DFT results

CaLaAlGeN4 [I-4] | PBEsol, at the ground state's structure | estimated energy separation from the Ce³⁺ 5d state to the conduction band minimum 0.57 eV
YAlBr6 [P-1] | r2SCAN+U, at the ground state's structure | estimated energy separation from the Ce³⁺ 5d state to the conduction band minimum 0.71 eV
LuCuO2 [R-3m] | r2SCAN+U, at the ground state's structure | estimated energy separation from the Ce³⁺ 5d state to the conduction band minimum 0.28 eV
Rb2CaH4 [I4/mmm] | PBEsol, at the ground state's structure | estimated energy separation from the Ce³⁺ 5d state to the conduction band minimum 1.90 eV
La2SiO5 [P21/c] | r2SCAN+U, at the ground state's structure | estimated energy separation from the Ce³⁺ 5d state to the conduction band minimum 0.50 eV
Cs2KYH4F2 [I4/mmm] | r2SCAN+U, at the ground state's structure | estimated energy separation from the Ce³⁺ 5d state to the conduction band minimum 0.82 eV